First-principles data

Bi1 Ca2 O6 V1 (Cmc2₁); HSE06; volume of the conventional unit cell: 596.0 Å³; number of formula units Z: 4; volume per atom: 14.90 Å³
Mg1 O2 Zn1 (Cmmm); r2SCAN+rVV10; unit cell volume (16 atoms): 195.8 Å³
Au3 Pt5 Ti1 (Imm2); SevenNet-0 (machine-learned potential); unit-cell volume: 292.8 Å³; number of formula units Z: 2
Al2 Ca1 Ge1 Pd1 (I4mm); GAM; unit-cell volume (Z = 2): 189.7 Å³
Mg2Pt (C2/c); HSE06; volume of the unit cell: 201.7 Å³; number of formula units Z: 4
Ni1 Pt1 W1 (I4mm); HSEsol; unit cell volume: 80.07 Å³; number of atoms in the cell: 6; volume per atom: 13.34 Å³
hexagonal ε-NbN; r2SCAN; conventional cell volume: 86.88 Å³; number of formula units Z: 4; volume per atom: 10.86 Å³
hcp Ru; r2SCAN+D4; unit cell volume: 26.84 Å³; number of atoms in the cell: 2
S8 Zr5 (R3̄m); MACE-MPA-0 (machine-learned potential); cell volume (hexagonal axes): 831.5 Å³; number of formula units Z: 3
RbAlHf2S5O (Amm2); PBE; volume of the unit cell: 464.5 Å³; number of atoms in the cell: 20
Cd1 Ce1 Ni4 (F4̄3m); PBE; cell volume V: 356.0 Å³; number of formula units Z: 4; volume per atom: 14.83 Å³
Co6 Fe1 Mn5 (Cmmm); PET-OMat-S (machine-learned potential); volume of the conventional unit cell: 279.2 Å³; number of atoms in the cell: 24; volume per atom: 11.63 Å³